{"compound": "GdScO3", "space_group": "R-3", "method": "r²SCAN", "total magnetic moment [μB per formula unit]": 0.00}
{"compound": "hexagonal Cu2La3Si4", "space_group": "P-62m", "method": "r²SCAN+rVV10", "magnetic moment [μB per formula unit]": 0.92}
{"compound": "trigonal B5C2N5", "space_group": "P3m1", "method": "r²SCAN", "total spin moment [μB/formula unit]": 0.00}
{"compound": "T′-La-438", "method": "r²SCAN+U", "magnetic moment [μB per formula unit]": 0.00}
{"compound": "tetragonal ZnCdSiS4", "space_group": "I-4", "method": "r²SCAN", "net magnetic moment [μB per formula unit]": 0.00}
{"compound": "GdIr2Si2", "space_group": "I4/mmm", "method": "HSEsol", "magnetic moment [μB per formula unit]": 0.00}
{"compound": "triclinic MoRb2TeF5", "space_group": "P1", "method": "r²SCAN+U", "total spin moment [μB per formula unit]": 0.00}
{"compound": "orthorhombic Ir3Ni3Zr2", "space_group": "Pmmm", "method": "r²SCAN", "magnetic moment [μB per formula unit]": 1.65}